Computed values

Calculations on NaSnN (sodium tin nitride) (space group P63mc, #186) with r2SCAN yield a static εr of 12.2.
Calculations on NaCa2SbTe4 (space group Cm) with r2SCAN yield a formation energy per atom of -1.20 eV per atom.
With r2SCAN+rVV10, we obtain for CsInBr4 (cesium indium bromide) (space group Cmc21, #36) an average volume per atom of 36.2 Å^3/atom.
With HSE06, we obtain for Mg2AsN3 (space group Cmc21, #36) a calculated lowest direct bandgap of 4.29 eV, a calculated density of 3.85 g/cm³ and an energy above the convex hull of competing phases of -87 meV/atom.